Computed values

We ran DFT-r2SCAN on Hf4InAsN2 (space group P-6m2) and found that its small-sphere absorption in water over the 400–700 nm range is 14 μm²/μm³ and its small-sphere absorption in water over the 700–1350 nm range is 5.1 μm²/μm³.
When Sc2CuZn (space group P4/mmm) is calculated with DFT-r2SCAN, the small-sphere absorption in water over the 400–700 nm range is 21 μm²/μm³ and the small-sphere absorption in water over the 700–1350 nm range is 10 μm²/μm³.
When YSc2Ru (space group #123) is calculated with DFT-r2SCAN, the small-sphere absorption in water over the 400–700 nm range is 19 μm²/μm³ and the small-sphere absorption in water over the 700–1350 nm range is 5.8 μm²/μm³.
When Cu2Al5 (space group #15) is calculated with DFT-r2SCAN, the small-sphere absorption in water over the 400–700 nm range is 6.0 μm²/μm³ and the small-sphere absorption in water over the 700–1350 nm range is 2.2 μm²/μm³.